Computed values

Calculations on KB$_{2}$F$_{7}$ in P2$_{1}$/c (temperature: 300) with PET-MAD, anharmonic (SCPH), at 300 K, on a structure that the potential relaxed and DFT didn't yield a vibrational entropy at 300 K from SCPH with a machine-learning potential of 233 J/(mol K).